compound & symmetry & system & functional & magnetic-ion character at the poorer band edge in DMFT, set to 0 if gapless or if a wide band determines the gap [%] & electronic heat capacity coefficient by DMFT [mJ/(mol K²)] \\
\hline
LaCoSi & P4/nmm, tetragonal & double counting: fixed, bands: pbesol, kelvin: 600 & PBEsol+DMFT at 600 K with a fixed double counting & 0.00 & 11.4 \\